We ran WC on W2IrPt in Cmmm (remark: doubtful: it includes the strain energy of another functional's geometry) and found that its energy per atom referenced to the Pmm2 structure is 55.03 meV per atom.